formula; symmetry; method; unit-cell volume [Å³]; number of formula units Z
monoclinic Mg2HgSe3; Cc; HSE06 hybrid DFT; 654.6; 4